{"compound": "gamma-Y2Si2O7", "method": "a photodiode's simulation (drift-diffusion, with HSE06's gap and AMSET on r2SCAN's bands)", "bandwidth × quantum efficiency [GHz]": 0.00, "quantum efficiency η at λ = 193 nm [%]": 0.00}